Computed values

Cr2CuPd9 (P4/mmm) by r²SCAN => log moment slope with log volume 0.59, hydrostatic bulk modulus 171 GPa
Ta5V (Cmmm) by r²SCAN => log moment slope with log volume 2.89, hydrostatic bulk modulus 189 GPa